I4/mmm CaO<sub>2</sub> (001)/P3<sub>1</sub>21 Te (10-10)
functional: r2SCAN+rVV10 with HSE06 band edges
valence offset (film less substrate): -1.04 eV
conduction offset (film less substrate): 3.66 eV

Gd<sub>2</sub>SiAt<sub>2</sub> [P-3m1]
functional: r2SCAN+rVV10
hole mass (in the ab plane): 0.72 m_e
hole mass (along c): 6.0 m_e

ZrHf2Se [Cmcm]
functional: MACE-MPA-0 (machine-learned potential)
volume: 20.3 Å³/atom

Zn4Se3S [R3m]
functional: r²SCAN
energy above hull: 9 meV/atom
cohesive energy: 2.93 eV/atom
density: 5.02 g/cm³

TiPt<sub>6</sub>In [P4/mmm]
functional: r²SCAN
bulk modulus: 234 GPa

Ga2SiO4F2 [Pnma]
functional: r²SCAN
rms displacement at 298 K (O, a): 0.068 Å
rms displacement at 298 K (O, b): 0.065 Å
rms displacement at 298 K (O, c): 0.070 Å
rms displacement at 298 K (F, a): 0.094 Å
rms displacement at 298 K (F, b): 0.085 Å
rms displacement at 298 K (F, c): 0.088 Å

NiTi2(PO4)3 [R-3c]
functional: r2SCAN+U
effective density of valence states at 300 K: 3.9e+20 per cm³
distance to the next valence band of its spin: 0.00 eV
distance to the valence top of the other spin: 2.77 eV

Ru<sub>2</sub>Ge<sub>3</sub> [Pbcn], at 600 K
functional: r²SCAN
frequency below which heat is carried in 100 nm grains (50%): 68 cm-1
frequency below which heat is carried in 100 nm grains (90%): 201 cm-1

Sc3Os3BeGe2 [P-62m]
functional: r²SCAN
bulk modulus: 174 GPa

Hf<sub>6</sub>Sb<sub>2</sub>As [P-62m]
functional: HISS+SOC
computed band gap: 0.00 eV

Fe7Ni [P4/mmm]
functional: WC
magnetic moment: 2.12 μB/atom

Ca<sub>2</sub>AlCrF<sub>10</sub> [P-1], at 3 GPa
functional: PBEsol
largest spin moment on one atom: 2.783 μB

YBiO<sub>4</sub> [P2/c]
functional: derived from HSE06, and from the study of self-trapping (r2SCAN, with the carrier's self-interaction removed), with any spin-orbit correction
computed band gap, with any spin-orbit shift, less the depth of the self-trapped hole's level: 1.22 eV

gallium arsenide, In-Sn pair (InGa–SnGa)
functional: HSE06
net spin moment (charge +1): 0 μB

junction between In<sub>0.6875</sub>Ga<sub>0.3125</sub>As and In<sub>0.25</sub>Ga<sub>0.75</sub>As<sub>0.875</sub>Sb<sub>0.125</sub>, pseudomorphic on InP(001)
functional: HSE06+SOC
electron barrier from the first layer into the second: 0.199 eV
hole barrier from the first layer into the second: -0.118 eV
computed first layer's gap: 0.477 eV
computed second layer's gap: 0.558 eV

Tl<sub>2</sub>PaI<sub>2</sub>Br<sub>4</sub> [C2/m]
functional: r2SCAN+rVV10
energy above hull: 16 meV/atom
cohesive energy: 3.52 eV/atom
density: 6.00 g/cm³
formation energy with spin-orbit coupling: -1.205 eV/atom

Im-3m Nb (100) on Pbcn BiVO<sub>4</sub> (010)
functional: r2SCAN+rVV10 with HSE06 band edges
remark: this method failed a lab check: a barrier's change between two metals on one substrate
electron barrier: 0.426 eV
hole barrier: 3.12 eV

Na<sub>2</sub>ZnNiO<sub>4</sub> [P2/m]
functional: r²SCAN
formation energy: -1.42 eV/atom

RbTb<sub>2</sub>Ag<sub>3</sub>Te<sub>5</sub> [Cmcm]
functional: r2SCAN+rVV10
distance to the next valence band: 0.11 eV

PtTlH<sub>4</sub> [C2/c]
functional: r²SCAN
mean Bader charge (Pt): 0.10 e
mean Bader charge (Tl): 0.62 e
mean Bader charge (H): -0.18 e

VPt2 on β-Ga2O3(-201)
functional: r²SCAN
interface energy: 1.65 J/m²

wurtzite ZnO [P63mc], Re on Zn's site
functional: r2SCAN with HSE06 band edges
remark: further charges may be stable
unpaired electrons (charge +3): 2
unpaired electrons (charge +2): 1

WCo<sub>3</sub>Al<sub>2</sub> [P4/mmm]
functional: PET-OMat-S (machine-learned potential)
elastic constant C44: 159.2 GPa
Poisson's ratio (Hill average): 0.252
longitudinal speed of sound in a polycrystal: 6.194 km/s
transverse speed of sound in a polycrystal: 3.567 km/s
elastic Debye temperature: 513.9 K

Y<sub>3</sub>Rh<sub>3</sub>InSn<sub>2</sub> [Amm2]
functional: r²SCAN
states at the Fermi level: 0.74 per eV per atom